* thortveitite-type Y2Si2O7: DFT-PBEsol mode-averaged Grüneisen parameter at T = 300 K 0.205, C_p at 300 K 190.4 J/(mol K), absolute entropy at 298.15 K 186.9 J/(mol K)